First-principles data

Within HSE06 hybrid DFT, Mo<sub>3</sub>B<sub>4</sub> (Immm) is found to have a cell volume (14 atoms) of 132.6 Å³. Pd2Rh2Cu (Cmcm) was studied in HSE06 hybrid DFT, where its cell volume (20 atoms) equals 275.3 Å³. SrMgZrPt<sub>2</sub> (I-4m2) was studied in HSE06 hybrid DFT, where its cell volume equals 227.3 Å³, its number of formula units Z equals 2 and its volume per atom equals 22.73 Å³. MgZrN2 (R-3m) was studied in r2SCAN meta-GGA, where its cell volume (hexagonal axes, 12 atoms) equals 137.3 Å³ and its volume per atom equals 11.44 Å³. ZrS<sub>2</sub>Cl<sub>2</sub> (P-1) was studied in HSE06+D3, where its cell volume (Z = 2) equals 227.2 Å³. Hf<sub>2</sub>NiZnN (P4/nmm) was studied in r2SCAN meta-GGA, where its cell volume (10 atoms) equals 137.6 Å³. Within PET-OMAD-S (machine-learned potential), YP (Fm-3m) is found to have a cell volume (8 atoms) of 175.9 Å³. MgZn4Se5 (Pmn21) was studied in r2SCAN meta-GGA, where its cell volume equals 452.6 Å³, its number of atoms in the cell equals 20 and its volume per atom equals 22.63 Å³. Within r2SCAN+rVV10, Ag<sub>2</sub>CdSnSe<sub>4</sub> (Pmn2<sub>1</sub>) is found to have a cell volume (Z = 2) of 439.8 Å³. Within r2SCAN meta-GGA, VSiC<sub>2</sub> (P3m1) is found to have a cell volume (8 atoms) of 86.93 Å³. Within r2SCAN+U, RaV<sub>13</sub>O<sub>18</sub> (P1) is found to have a cell volume of 347.8 Å³ and a number of formula units Z of 1. Within r2SCAN meta-GGA, hcp Cu (P6<sub>3</sub>/mmc) is found to have a cell volume (2 atoms) of 22.90 Å³. Within GGA-PBE, CaCo<sub>4</sub> (I4/mmm) is found to have a cell volume of 150.5 Å³ and a number of formula units Z of 2. Within GGA-PBEsol, CdZn<sub>2</sub>SSe<sub>2</sub> (Imm2) is found to have a cell volume (Z = 2) of 277.5 Å³. Within r2SCAN meta-GGA, MnFeAl<sub>3</sub> (Cmcm) (remark: doubtful) is found to have a cell volume of 269.0 Å³ and a number of atoms in the cell of 20. Nb (Fm-3m) was studied in DFT-LDA, where its cell volume equals 70.42 Å³ and its number of atoms in the cell equals 4.